Formula & Symmetry & System & Functional & Remark & Result \\
\hline
MnV$_2$O$_6$ (manganese(II) metavanadate) & No. 162 & - & r2SCAN+U shifted to the HSE06 gap & - & refractive index at long wavelengths 3.16; electronic permittivity 10.0; refractive index at 589 nm 4.49; birefringence at long wavelengths 0.180; birefringence at 589 nm 0.061; onset of direct absorption at 1 per μm 1.69 eV \\
Hf2Mo2C3 & C2/m & - & r²SCAN & - & absorption of a small sphere in water (400 to 700 nm) 12 μm²/μm³; absorption of a small sphere in water (700 to 1350 nm) 5.7 μm²/μm³ \\
Y$_3$CAs & No. 63 & - & r²SCAN & - & mean Bader basin volume (Y) 17.5 Å³; mean Bader basin volume (C) 21.3 Å³; mean Bader basin volume (As) 34.5 Å³ \\
CaAgSCl & No. 166 & - & HSEsol & - & calculated smallest direct gap 2.804 eV \\
LaBi2O4I & P4/mmm & - & r²SCAN & - & static dielectric constant 34.2 \\
BaCu$_6$As$_2$ & No. 123 & - & r²SCAN & - & resistivity times mean free path along worst axis 25.5 ×10⁻¹⁶ Ω m² \\
CuInSnGeAs$_4$ & No. 82 & - & r²SCAN & - & volume 24.9 Å³ per atom \\
TaW$_7$ & No. 123 & - & r²SCAN & - & rms displacement along one axis at 298 K (Ta) 0.046 Å; rms displacement along one axis at 298 K (W) 0.046 Å \\
ordered Ga$_{0.625}$Sc$_{0.375}$N & No. 156 & - & GW (G0W0@r2SCAN) & - & calculated band gap 3.43 eV \\
Ra2NBr & R-3m & - & r2SCAN+rVV10 & - & energy above hull 0.0 meV/atom; cohesive energy 3.71 eV/atom; density 7.19 g/cm³; formation energy with spin-orbit coupling -1.306 eV/atom \\
MgGaAlSe$_4$ & No. 82 & electrons & r2SCAN+SOC & - & Seebeck coefficient at 900 K (doping 1e+18 per cm³) -608 μV/K; Seebeck coefficient at 900 K (doping 1e+19 per cm³) -415 μV/K; Seebeck coefficient at 900 K (doping 1e+20 per cm³) -248 μV/K; Seebeck coefficient at 900 K (doping 1e+21 per cm³) -126 μV/K \\
rhombohedral LaAlO3 & R-3c & N on O's site next to a vacancy of La & HSE & the host may rearrange around N_O–v_La(0) & binding energy (positive if they attract) (between neutral defects) 4.13 eV \\